Calculated properties

Al₄Sb₃P (P4̄3m, No. 215) / PET-OMat-S (machine-learned potential) / mean lattice thermal conductivity at 300 K: 30.28 W/(m K) / mean lattice thermal conductivity at 300 K with a single isotope of each element: 31.23 W/(m K)
wurtzite SiC / PET-OMat-S (machine-learned potential) / mean lattice thermal conductivity at 300 K: 400.0 W/(m K) / lattice thermal conductivity across the c axis at 300 K: 424.2 W/(m K) / lattice thermal conductivity along the c axis at 300 K: 351.5 W/(m K) / mean lattice thermal conductivity at 300 K with a single isotope of each element: 449.1 W/(m K); vs observed: SiC (6H, P63mc): thermal conductivity = 4.9 W/(cm K) (in the basal plane, 298 K), thermal conductivity = 273 W/(m K) (single crystal, along c, 300 K, semi-insulating); SiC (hexagonal (4H/6H)): thermal conductivity = 500 W/(m K)
Li4SeS (R-3m), 2 + 2 superlattice / PET-OMat-S (machine-learned potential) / mean lattice thermal conductivity at 300 K: 5.677 W/(m K) / lattice thermal conductivity across the c axis at 300 K: 6.710 W/(m K) / lattice thermal conductivity along the c axis at 300 K: 3.611 W/(m K) / mean lattice thermal conductivity at 300 K with a single isotope of each element: 5.919 W/(m K)
rock-salt BaSe, -1.5% strain applied along the [110] axis / PET-MAD-S 1.6 (machine-learned potential) / mean lattice thermal conductivity at 300 K: 9.111 W/(m K) / mean lattice thermal conductivity at 300 K with a single isotope of each element: 9.368 W/(m K)
ZnSe / PBEsol / mean lattice thermal conductivity at 300 K: 19.25 W/(m K) / mean lattice thermal conductivity at 300 K with a single isotope of each element: 20.27 W/(m K); vs observed: thermal conductivity = 18 W/(m K) (polycrystal, CVD)
zinc-blende BN, +1.2% strain applied along the [110] axis / PET-OMat-S (machine-learned potential) / mean lattice thermal conductivity at 300 K: 722.0 W/(m K) / mean lattice thermal conductivity at 300 K with a single isotope of each element: 1501 W/(m K); vs observed: unstrained BN (cubic, F-43m): thermal conductivity = 6 W/(cm K) (300 K)
CdZn₂S₃ (I4̄m2, No. 119) / PET-OMat-S (machine-learned potential) / mean lattice thermal conductivity at 300 K: 12.77 W/(m K) / lattice thermal conductivity across the c axis at 300 K: 13.72 W/(m K) / mean lattice thermal conductivity at 300 K with a single isotope of each element: 13.54 W/(m K)
LiZnP (F-43m), -1.5% uniaxial strain along [111] / PET-OMAD-S (machine-learned potential) / mean lattice thermal conductivity at 300 K: 9.559 W/(m K) / lattice thermal conductivity across the c axis at 300 K: 9.473 W/(m K) / lattice thermal conductivity along the c axis at 300 K: 9.729 W/(m K) / mean lattice thermal conductivity at 300 K with a single isotope of each element: 9.763 W/(m K)